r²SCAN+SOC predicts that electron transport in MgTi2O10P2 [P21/c] (remark: The electrons are so heavy that they may hop rather than move in bands, which the calculation assumes) has a (S²σ/τ)_max at T = 300 K of 6.1 ×10¹⁰ W/(m K² s), a (S²σ/τ)_max at T = 600 K of 7.1 ×10¹⁰ W/(m K² s) and a (S²σ/τ)_max at T = 900 K of 7.2 ×10¹⁰ W/(m K² s).

HSE06+SOC gives electron transport in PtZnTeO6 [P-31c] a highest power factor normalised by the relaxation time at 300 K with a Seebeck coefficient of magnitude no less than 100 microvolts per K of 2.5 ×10¹⁰ W/(m K² s) and a highest power factor normalised by the relaxation time at 600 K with a Seebeck coefficient of magnitude no less than 100 microvolts per K of 7.1 ×10¹⁰ W/(m K² s).